DFT results

AlW(BO3)2 (R-3, #148); r2SCAN+U; calculated least direct gap: 4.41 eV; calculated band gap with spin-orbit coupling: 4.15 eV